Simulation summary

GGA-PBEsol predicts that Sc3GaO [Pm-3m] has a cell volume V of 79.60 Å³, a number of atoms in the cell of 5 and a volume per atom of 15.92 Å³.